Simulation summary

Al1 Ni5 P2 in #71 was studied in r2SCAN, where its bare Drude plasma energy equals 4.64 eV, its smallest eigenvalue of the unscreened plasma frequency tensor equals 3.75 eV, its lowest plasmon excitation energy equals 20.32 eV, its plasmonic quality factor −ε1/ε2 at 633 nm equals 0.50, its opaque-surface solar absorptance α_sol equals 38 % and its fraction of daylight transmitted by a 10-nm-thick film equals 37 %.
Te1 Y5 in #123 was studied in r2SCAN, where its bare Drude plasma energy equals 1.85 eV, its smallest eigenvalue of the unscreened plasma frequency tensor equals 1.67 eV, its lowest plasmon excitation energy equals 13.32 eV, its opaque-surface solar absorptance α_sol equals 48 %, its fraction of daylight transmitted by a 10-nm-thick film equals 32 % and its spectral width of the indefinite-permittivity range equals 0.00 eV.